HSE predicts that trigonal Hf2TiRh9 (P-3m1, trigonal) has a lowest q = 0 optical phonon frequency ν_opt (minus sign if imaginary) of 93.47 cm-1.
r2SCAN with HSE06 band edges gives an O-site vacancy in β-silver vanadium trioxide (Cm, monoclinic) (on the 2a site, fractional coordinates 0.43, 0, 0.85) a zero-phonon energy for hole capture at a centre of charge +1 of 1.45 eV, a lattice relaxation energy for hole capture by the +1 charge state of 0.46 eV, an average phonon energy for hole capture in charge state +1 of 84 meV, a S (Huang–Rhys, lower bound) for h⁺ capture at q = +1 of 5.4, a ΔE_b (classical, nonradiative hole capture, q = +1) of 0.55 eV and a vertical emission energy for radiative hole capture by the +1 state of 1.00 eV.